Computed values

With r2SCAN meta-GGA, we obtain for InNb3B2 [P63/mmc, no. 194] an energy above the convex hull of 77 meV/atom, an E_coh of 6.22 eV per atom, a D(EF) of 0.37 per eV per atom, a bare Sommerfeld coefficient of 5.28 mJ/(mol K²) and a D_calc of 7.55 g cm⁻³.

With r2SCAN meta-GGA, we obtain for Cu3MnSr2As4 [P-4m2, no. 115] an energy above the convex hull of 9 meV/atom, an E_coh of 3.68 eV per atom, a D(EF) of 0.14 per eV per atom, a bare Sommerfeld coefficient of 3.4 mJ/(mol K²) and a D_calc of 6.24 g cm⁻³.

With r2SCAN meta-GGA, we obtain for ordered Zr0.5Ti0.5Cu [Fm-3m, no. 225] an energy above the convex hull of 57 meV/atom, an E_coh of 4.64 eV per atom, a D(EF) of 0.51 per eV per atom, a bare Sommerfeld coefficient of 2.40 mJ/(mol K²) and a D_calc of 6.92 g cm⁻³.

With r2SCAN meta-GGA, we obtain for Zr4GaC2S [P-6m2] an energy above the convex hull of 21 meV/atom, an E_coh of 6.67 eV per atom, a D(EF) of 0.24 per eV per atom, a bare Sommerfeld coefficient of 4.48 mJ/(mol K²) and a D_calc of 6.26 g cm⁻³.

Calculations on GaNiSr [C2/m, no. 12] with r2SCAN meta-GGA yield an energy above the convex hull of 96 meV/atom, an E_coh of 3.40 eV per atom, a D(EF) of 0.62 per eV per atom, a bare Sommerfeld coefficient of 4.35 mJ/(mol K²) and a D_calc of 5.53 g cm⁻³.

With r2SCAN meta-GGA, we obtain for AgCa2Si2 [C2/m, no. 12] an energy above the convex hull of 12 meV/atom, an E_coh of 3.78 eV per atom, a D(EF) of 0.31 per eV per atom, a bare Sommerfeld coefficient of 3.65 mJ/(mol K²) and a D_calc of 3.68 g cm⁻³.

With r2SCAN meta-GGA, we obtain for Ru4SrP12 [Im-3, no. 204] an energy above the convex hull of 15 meV/atom, an E_coh of 4.66 eV per atom, a D(EF) of 0.21 per eV per atom, a bare Sommerfeld coefficient of 8.3 mJ/(mol K²) and a D_calc of 5.42 g cm⁻³.

With r2SCAN meta-GGA, we obtain for AlCoTa [P-62m, no. 189] an energy above the convex hull of 109 meV/atom, an E_coh of 5.77 eV per atom, a D(EF) of 0.13 per eV per atom, a bare Sommerfeld coefficient of 0.90 mJ/(mol K²), a D_calc of 10.44 g cm⁻³ and a ΔEf with SOC of -0.347 eV per atom.